Computed values

Formula; Symmetry; Functional; 300 K nanowire resistivity for a square cross section 8 nm on a side [μΩ·cm]
BaPd2Ge; Pmmn; PBEsol; 23.5